{"compound": "bcc Ta", "method": "EAM (force field)", "volume of the conventional unit cell [Å³]": 36.02, "number of atoms in the cell": 2, "volume per atom [Å³]": 18.01}
{"compound": "MgHfIrAl", "space_group": "F-43m", "method": "HSE06 hybrid DFT", "unit cell volume (Z = 4) [Å³]": 258.3}
{"compound": "cubic spinel ZnGa2O4", "method": "GFN1-xTB (tight binding)", "unit cell volume (56 atoms) [Å³]": 654.2}
{"compound": "InGaAl2N4", "space_group": "P3m1", "method": "DFT (PBE)", "unit cell volume [Å³]": 97.63, "number of atoms in the cell": 8}
{"compound": "MoFe14Ga", "space_group": "No. 65", "method": "r2SCAN meta-GGA", "unit cell volume (Z = 2) [Å³]": 385.9, "volume per atom [Å³]": 12.06}
{"compound": "MnPt4Cd3", "space_group": "No. 47", "method": "DFT (PBEsol)", "conventional cell volume (Z = 1) [Å³]": 128.7}
{"compound": "La3CaMg2", "space_group": "No. 123", "method": "DFT (PBEsol)", "unit-cell volume [Å³]": 194.5, "number of formula units Z": 1, "volume per atom [Å³]": 32.42}
{"compound": "CsRb2Au3", "space_group": "No. 123", "method": "DFT (PBEsol)", "unit cell volume [Å³]": 202.5, "number of formula units Z": 1}
{"compound": "LaHTeSe", "space_group": "Pm", "method": "WC", "cell volume V (8 atoms) [Å³]": 209.9}
{"compound": "ZnCdSb2P2", "space_group": "No. 1", "method": "r2SCAN meta-GGA", "cell volume V [Å³]": 149.6, "number of formula units Z": 1}
{"compound": "NbZr2O6", "space_group": "No. 164", "method": "DFT (PBEsol)", "volume of the conventional unit cell [Å³]": 95.27, "number of atoms in the cell": 9}
{"compound": "HfZrCSb", "space_group": "No. 187", "method": "r2SCAN meta-GGA", "unit cell volume (Z = 2) [Å³]": 141.5}
{"compound": "ZrTe", "space_group": "No. 187", "method": "r2SCAN-L", "unit cell volume (2 atoms) [Å³]": 48.66}
{"compound": "SrCa2As2", "space_group": "No. 164", "method": "PET-OMAD-S (machine-learned potential)", "cell volume (5 atoms) [Å³]": 148.1}
{"compound": "Na4WSe4S", "space_group": "No. 19", "method": "r2SCAN meta-GGA", "volume of the unit cell [Å³]": 1089, "number of formula units Z": 4}
{"compound": "rutile-type ZnF2", "method": "DFT (PBEsol)", "unit cell volume [Å³]": 69.63, "number of atoms in the cell": 6, "volume per atom [Å³]": 11.61}
{"compound": "AuPd3", "space_group": "I4/mmm", "method": "r2SCAN+D3(BJ)", "conventional cell volume [Å³]": 122.1, "number of formula units Z": 2}
{"compound": "Pt4Se2SCl2", "space_group": "No. 119", "method": "r2SCAN meta-GGA", "unit cell volume [Å³]": 393.1, "number of formula units Z": 2, "volume per atom [Å³]": 21.84}
{"compound": "ZrTaN2", "space_group": "P4/mmm", "method": "DFT (PBE)", "volume of the unit cell [Å³]": 45.50, "number of formula units Z": 1}
{"compound": "grattarolaite (Fe3PO7)", "method": "PBE+U", "unit cell volume (hexagonal axes) [Å³]": 396.0, "number of atoms in the cell": 33}
{"compound": "gamma-WO3", "method": "r2SCAN+U", "volume of the unit cell (Z = 8) [Å³]": 427.2, "volume per atom [Å³]": 13.35}
{"compound": "Sc2RuPt", "space_group": "Fm-3m", "method": "r2SCAN meta-GGA", "conventional cell volume [Å³]": 268.8, "number of formula units Z": 4, "volume per atom [Å³]": 16.80}
{"compound": "Sc5InN6", "space_group": "No. 164", "method": "PET-OMAD-S (machine-learned potential)", "unit cell volume (12 atoms) [Å³]": 136.6, "volume per atom [Å³]": 11.38}
{"compound": "YVO4", "space_group": "I41/amd", "method": "PBE+D3", "cell volume (Z = 4) [Å³]": 320.4}